First-principles data

- trigonal Bi1 Ga2 Lu1 O6 (space group P-3m1): GGA-PBEsol unit cell volume (Z = 1) 125.4 Å³
- MgZn2-type ScOs₂: GGA-PBE volume of the conventional unit cell 199.3 Å³, number of atoms in the cell 12